{"formula": "AlIr₃Y₂", "sg": "R-3m, #166", "xc": "the bands' velocities (r²SCAN, with PBEsol's spin-orbit correction)", "Drude plasma energy at the r2SCAN level, with any correction for the spin-orbit interaction [eV]": 3.28}
{"formula": "Mo₃Ta", "sg": "Imma, #74", "case": "spin-orbit: if heavy", "xc": "the bands' velocities (r²SCAN, with PBEsol's spin-orbit correction)", "Drude plasma energy at the r2SCAN level, with any correction for the spin-orbit interaction [eV]": 6.27}